Computed values

| crystal | symmetry | method | atomic volume [Å³/atom] |
|---|---|---|---|
| KCrTi3O8 | Cm | r2SCAN | 12 |